Task: estimate the DFT (r2SCAN) result for orthorhombic intermetallic Dy3Pt2Ga9 (No. 71).
Answer: electrons per atom (filled shells, Ga 4p) 2.2 and band centre from the Fermi level (filled shells, Ga 4p) -3.73 eV

Task: estimate the hybrid DFT (HSE06) result for orthorhombic ruthenium tantalum selenide RuTa3Se8 (No. 44).
Answer: sizes of the largest moments within atomic spheres (Ta) 0.40 μB